1. InAsO4 (C2221): DFT (r2SCAN) ε∞ (isotropic average) 3.153, mean long-wavelength refractive index 1.776
2. Al₂Ga₂SiO₈ (C2/m, #12): r2SCAN+D3(BJ)-ATM ε∞ (isotropic average) 3.179, mean long-wavelength refractive index 1.783